Computed values

In₂Au₄CaBa in R3̄m by r2SCAN => distance to the convex hull 75 meV/atom, cohesive energy (E_coh) 3.45 eV/atom, N(E_F) 0.49 per eV per atom, γ_bare 9.20 mJ/(mol K²), mass density 9.92 g cm⁻³, formation enthalpy with spin-orbit coupling -0.623 eV/atom